DFT results

* Nb₃S₄ in P6₃/m: DFT-r2SCAN plasma energy ħω_p along a 0.86 eV, plasma energy along the c axis 2.7 eV
* SnGe₂SiTe₈ in P-4: DFT-r2SCAN lowest zone-center optical phonon frequency (negative if imaginary) 27.40 cm-1
* CdSe(110) [F-43m] with a Pd₂Si(11-21) [P-62m] overlayer: r2SCAN+rVV10 shortest interatomic distance across the interface 2.35 Å, interface dipole Δ 0.251 eV
* Mg₂PdCuGa₄ in Amm2: DFT-r2SCAN stiffness coefficient c44 31.6 GPa, stiffness coefficient c55 52.6 GPa, stiffness coefficient c66 50.0 GPa